KCd<sub>2</sub>Bi<sub>2</sub> intermetallic [P4/nmm, tetragonal] was studied in Meep, on r2SCAN+rVV10, where its wire-grid PER at 193 nm equals 5.8 dB and its pass-axis transmittance of the wire grid at 193 nm equals 25 %.
Sc<sub>8</sub>As<sub>6</sub>Se [Fm-3m, cubic] was studied in Meep, on r2SCAN, where its wire-grid PER at 193 nm equals 18.5 dB and its pass-axis transmittance of the wire grid at 193 nm equals 27 %.
Within Meep, on r2SCAN+rVV10, BiSc<sub>3</sub>Te<sub>2</sub> (bismuth scandium telluride) [R-3m, rhombohedral] is found to have a wire-grid PER at 193 nm of 22.0 dB and a pass-axis transmittance of the wire grid at 193 nm of 29 %.